{"compound": "Ti13Nb3N16", "space_group": "Pm-3m", "method": "DFT (r2SCAN)", "shear modulus [GPa]": 187, "Young's modulus [GPa]": 464}
{"compound": "RaBa(O2)2", "space_group": "Cmmm", "method": "r2SCAN+rVV10", "shear modulus [GPa]": 40, "Young's modulus [GPa]": 102}
{"compound": "MnSiTe3", "space_group": "R-3", "method": "r2SCAN+rVV10", "shear modulus [GPa]": 13.8, "Young's modulus [GPa]": 35.9, "Poisson ratio": 0.30, "density [g/cm³]": 5.50, "hydrostatic bulk modulus [GPa]": 25.1, "universal anisotropy index": 3.5}
{"compound": "C16H26N2O7", "space_group": "P1", "method": "r2SCAN+rVV10", "shear modulus [GPa]": 7.8, "Young's modulus [GPa]": 20.1, "Poisson ratio": 0.29, "density [g/cm³]": 1.43, "hydrostatic bulk modulus [GPa]": 15.0, "universal anisotropy index": 2.2}
{"compound": "Ca7Mg6Si14", "space_group": "P6/mmm", "method": "DFT (r2SCAN)", "shear modulus [GPa]": 40.7, "Young's modulus [GPa]": 98.1, "Poisson ratio": 0.21, "density [g/cm³]": 2.24, "hydrostatic bulk modulus [GPa]": 53.6, "universal anisotropy index": 0.17}
{"compound": "K2Ag2GeSe4", "space_group": "Fddd", "method": "r2SCAN+rVV10", "shear modulus [GPa]": 11.3, "Young's modulus [GPa]": 29.8, "Poisson ratio": 0.32, "density [g/cm³]": 4.63, "hydrostatic bulk modulus [GPa]": 26.9, "universal anisotropy index": 0.44, "measured": "K2Ag2GeSe4 (orthorhombic): density 4.56 g/cm³ (X-ray density)"}
{"compound": "Ca2Ir2GaAl", "space_group": "Ibam", "method": "DFT (r2SCAN)", "shear modulus [GPa]": 31.1, "Young's modulus [GPa]": 82.6, "Poisson ratio": 0.33, "density [g/cm³]": 7.66, "hydrostatic bulk modulus [GPa]": 79.6, "universal anisotropy index": 0.17}
{"compound": "LaFeGeH", "space_group": "P4/nmm", "method": "DFT-PBEsol", "shear modulus [GPa]": 50, "Young's modulus [GPa]": 126}
{"compound": "TiNb2Au", "space_group": "P4mm", "method": "DFT (r2SCAN)", "shear modulus [GPa]": 48.3, "Young's modulus [GPa]": 132, "Poisson ratio": 0.37, "density [g/cm³]": 10.2, "hydrostatic bulk modulus [GPa]": 164, "universal anisotropy index": 0.11}
{"compound": "bcc Mo", "method": "DFT (LDA)", "shear modulus [GPa]": 129, "Young's modulus [GPa]": 338, "measured": "shear modulus 117 GPa (297 K), Young's modulus 343 GPa (298 K, wire)"}
{"compound": "CuBeGaSe3", "space_group": "Cm", "method": "DFT (r2SCAN)", "shear modulus [GPa]": 38.2, "Young's modulus [GPa]": 97.4, "Poisson ratio": 0.28, "density [g/cm³]": 5.20, "hydrostatic bulk modulus [GPa]": 72.4, "universal anisotropy index": 0.62}
{"compound": "Cs24Cr7MoO28", "space_group": "P1", "method": "r2SCAN+U", "shear modulus [GPa]": 14, "Young's modulus [GPa]": 36}